DFT results

tetragonal ordered In₀.₅Ga₀.₅As in I-42d
functional: HSE06 with spin-orbit coupling
excess of the least direct gap over the band gap by HSE06 with spin-orbit coupling: 0.00 eV
narrowing of HSE06's band gap by spin-orbit coupling: 0.12 eV

triclinic In₅SnSb₃Te in P1
functional: HSE06 with spin-orbit coupling
excess of the least direct gap over the band gap by HSE06 with spin-orbit coupling: 0.00 eV
narrowing of HSE06's band gap by spin-orbit coupling: 0.22 eV